Formula; Space group; System; Method; Remark; Result
Ba2Mg2B2TeO10; Cmce; at 600 K; r2SCAN meta-GGA; -; "phonon thermal conductivity in the a direction inside one 100 nm grain 1.9 W/(m·K); b-axis κ_ph within one 100 nm crystallite 1.5 W/(m·K); lattice thermal conductivity along the c axis within a single 100 nm grain 1.4 W/(m·K)"
La7Ru3; Pnma; -; r2SCAN meta-GGA; -; "mean Bader effective charge Q_B of La 0.86 e; mean Bader effective charge Q_B of Ru -2.01 e"
Sc3Ni2Zn4; No. 12; -; r2SCAN meta-GGA; -; resistivity × MFP, worst axis 31.5 ×10⁻¹⁶ Ω m²
NiCuSb2; No. 51; (011) facet, slab: large; RPBE; -; hydrogen adsorption energy calculated with the RPBE functional -0.061 eV
Nb2CuGa; P4/mmm; -; r2SCAN meta-GGA; -; "Re(ε) at 633 nm 1.0; ε″(633 nm) 20"
ordered Sr0.5Ca0.5F2; No. 123; absolute temperature 600 K; r2SCAN meta-GGA; -; "frequency at which the normalised accumulated lattice thermal conductivity for 100 nm crystallites reaches 50% 97 cm-1; frequency at which the normalised accumulated lattice thermal conductivity for 100 nm crystallites reaches 90% 260 cm-1"
HfZrFe10; Pmmm; -; r2SCAN meta-GGA; -; "mean Bader effective charge Q_B of Hf 1.61 e; mean Bader effective charge Q_B of Zr 1.61 e; mean Bader effective charge Q_B of Fe -0.32 e"
MgCd3O4; P-43m; -; r2SCAN meta-GGA; signs depend on the cell's orientation; electronic contribution to the Pockels coefficient r41 5.36 pm/V